DFT results

| crystal | symmetry | case | functional | remark | a-axis lattice thermal conductivity of a single 100 nm grain [W/(m K)] | lattice thermal conductivity κL of an individual 100 nm crystallite along the b axis [W/(m K)] | c-axis κph within one 100 nm crystallite [W/(m K)] |
|---|---|---|---|---|---|---|---|
| Sr2Mn2SnO8 | C2/m | at 300 K | r2SCAN+U | - | 5.4 | 6.4 | 7.9 |
| K3B6O10Cl | R3m | at 600 K | r²SCAN | - | 1.3 | 1.3 | 1.2 |
| BaSiO3 | C2/c | at 300 K | r²SCAN | - | 1.7 | 1.6 | 1.9 |
| MnSn(PO4)2 | P2_1/m | at 300 K | r2SCAN+U | - | 3.4 | 3.9 | 2.8 |
| Ni3VO4(AsO4) | C2/m | at 600 K | r2SCAN+U | - | 3.7 | 4.5 | 4.6 |
| Dy3WO6(BO3) | P63 | at 300 K | r²SCAN | - | 1.8 | 1.8 | 2.5 |
| Ti3Ni4Bi2Sb2 | I-42m | at 300 K | r²SCAN | - | 4.1 | 4.1 | 3.5 |
| DyP5 | P2_1/m | at 300 K | r²SCAN | - | 3.2 | 5.2 | 4.0 |
| Pb2Ti4O9F2 | C2/m | at 300 K | r²SCAN | - | 1.5 | 2.7 | 1.6 |
| Ga2TeS2 | Cc | at 600 K | r2SCAN+rVV10 | - | 1.3 | 1.1 | 1.7 |
| Sr2Bi2O2Te3 | C2/m | at 600 K | r2SCAN+rVV10 | - | 0.42 | 1.1 | 0.49 |
| FePS | Pmn21 | at 600 K | r²SCAN | metallic, and in good metals electrons carry most of the heat; the lattice part leaves out scattering by electrons, so may be too high | 14 | 16 | 14 |
| CaTiTeO6 | P312 | at 600 K | r²SCAN | - | 3.4 | 3.4 | 1.9 |
| LiSm2OsO6 | P2_1/c | at 600 K | r²SCAN | - | 1.7 | 1.6 | 1.7 |
| Cd2As3I | C2/c | at 300 K | r2SCAN+rVV10 | - | 1.1 | 1.1 | 0.93 |
| SrCr2O4 | Pmmn | at 600 K | r2SCAN+U | - | 7.2 | 3.0 | 7.5 |